Simulation summary

Crystal, Space group, Case, Method, Result
Mg5SeS4, I4/mmm, at 300 K, r²SCAN, a-axis phonon thermal conductivity κ_ph 8.4 W/m-K; phonon thermal conductivity along b 8.4 W/m-K; c-axis lattice thermal conductivity 5.8 W/m-K
lithium vanadium oxide (LiVO2), #12, T = 600 K, r2SCAN+U, a-axis phonon thermal conductivity κ_ph 6.1 W/m-K; phonon thermal conductivity along b 6.2 W/m-K; c-axis lattice thermal conductivity 3.4 W/m-K
LaIn3S6, P21/m, at 300 K, r²SCAN, a-axis phonon thermal conductivity κ_ph 1.1 W/m-K; phonon thermal conductivity along b 1.8 W/m-K; c-axis lattice thermal conductivity 0.82 W/m-K
alpha-Mg2SiO4, -, T = 600 K, r²SCAN, lattice thermal conductivity 5.4 W/m-K; isotope-pure lattice thermal conductivity (LTC) 5.5 W/m-K; lattice thermal conductivity at a crystallite size of 100 nm 4.6 W/m-K; phonon thermal diffusivity D_ph 1.5 mm²/s; C_V per unit volume 3.55 MJ/(m³ K); heat-capacity-weighted anharmonic phonon linewidth as a percentage of frequency 2.7